First-principles data

Zr2TiSnN4Cl4 (Fmm2), sheet, 1 layer by PBE+D3(BJ) => energy of cleavage 0.24 J/m²
ZrSeTe (P3m1, no. 156), two-dimensional structure, 1-layer-thick film by LDA => energy of cleavage 0.26 J/m²
GaTe (gallium telluride) (R3m, no. 160), two-dimensional structure, 1-layer-thick film by optB88-vdW => energy of cleavage 0.30 J/m²
Hf2ZrS3Se3 (Cm), sheet, 1 layer by PET-OMAD-S+D3(BJ) (machine-learned potential) => energy of cleavage 0.68 J/m²
PtSTe (P3m1, no. 156), two-dimensional structure, 4-layer-thick film by PBE+D3(BJ) => energy of cleavage 1.09 J/m²
InTe (indium monotelluride) (R3m, no. 160), two-dimensional structure, 1-layer-thick film by r2SCAN+D3(BJ) => energy of cleavage 0.24 J/m²
VSnS4 (C2/m, no. 12), two-dimensional structure, 1-layer-thick film by r2SCAN+D3(BJ) => energy of cleavage 0.34 J/m²
beta-gallium(II) sulfide (P6_3/mmc, no. 194), two-dimensional structure, 1-layer-thick film by PBE+D3(BJ) => energy of cleavage 0.28 J/m²